First-principles data

Q: What does r2SCAN give for Y3Ni7Rh2 [R-3m, rhombohedral]?
A: The states at the Fermi level is 0.90 per eV per atom.

Task: estimate the r2SCAN result for MnAgAu6 [Amm2].
Answer: states at the Fermi level 0.34 per eV per atom